{"compound": "FeHf2Ir", "space_group": "P4/mmm", "method": "r2SCAN", "reflectance (450 nm) [%]": 46, "reflectance (550 nm) [%]": 46, "reflectance (633 nm) [%]": 48, "reflectance (650 nm) [%]": 48}
{"compound": "AgAu3I8Rb2", "space_group": "C2/c", "method": "r²SCAN with spin–orbit coupling", "valence spin splitting [meV]": 0.00, "valence spin splitting coefficient α [eV Å]": 0.00, "conduction spin splitting [meV]": 0.00, "conduction spin splitting coefficient α [eV Å]": 0.00}
{"compound": "AgCl4CsTl", "space_group": "Cmcm", "method": "r²SCAN+rVV10", "permittivity at 633 nm (ε1)": 1.4, "permittivity at 633 nm (ε2)": 2.1}
{"compound": "Mg2O6ScTa", "space_group": "R3", "method": "r2SCAN", "strongest infrared line [cm-1]": 410, "strongest infrared line's intensity [km/mol]": 1703, "total infrared intensity [km/mol]": 10572, "highest polar longitudinal frequency [cm-1]": 799}
{"compound": "C18H18Cl2N2O2", "space_group": "P-1", "method": "r²SCAN+rVV10", "elastic constant (C24) [GPa]": 0.3, "elastic constant (C25) [GPa]": 2.2, "elastic constant (C26) [GPa]": 1.2, "elastic constant (C34) [GPa]": -0.3, "elastic constant (C35) [GPa]": -3.4, "elastic constant (C36) [GPa]": -0.2}
{"compound": "AsSTb", "space_group": "Pnma", "method": "HSE06", "remark": "4f levels left out", "calculated band gap [eV]": 0.00}
{"compound": "Ru2Sc5", "space_group": "C2/c", "method": "r2SCAN", "elastic constant (C11) [GPa]": 120, "elastic constant (C12) [GPa]": 55.6, "elastic constant (C13) [GPa]": 66.4, "elastic constant (C22) [GPa]": 94.4, "elastic constant (C23) [GPa]": 78.2, "elastic constant (C33) [GPa]": 120}
{"compound": "Sc17Mo3TcO36", "space_group": "P1", "system": "(001) surface", "method": "r2SCAN", "surface energy [J/m2]": 0.90}
{"compound": "Fe2MnNi5Pt2", "space_group": "P4/mmm", "method": "MACE-MPA-0 (machine-learned potential)", "energy of formation [eV/atom]": -0.06}
{"compound": "O12Rh2Se4Sr", "space_group": "P2/m", "method": "r²SCAN with spin–orbit coupling", "undoped Seebeck coefficient (best conducting, 900 K) [μV/K]": -192, "undoped Seebeck coefficient (second, 900 K) [μV/K]": -817, "undoped Seebeck coefficient (third, 900 K) [μV/K]": -567}
{"compound": "Pb3Se2Te", "space_group": "Imm2", "system": "at the lattice parameters of Hg3Se2Te", "method": "optB88-vdW", "lowest optical phonon at the zone centre (negative if imaginary) [cm⁻¹]": 11.80}
{"compound": "Y2VTe5", "space_group": "R-3m", "method": "r²SCAN+rVV10", "density [g/cm³]": 5.70, "energy above competing phases [meV/atom]": 166, "cohesive energy [eV/atom]": 4.36, "states at Fermi level [per eV per atom]": 0.27}